r²SCAN+rVV10 run on AlZr3Ge2Te3 (P3m1, #156) finished: volume of the conventional unit cell (Z = 1) = 228.6 Å³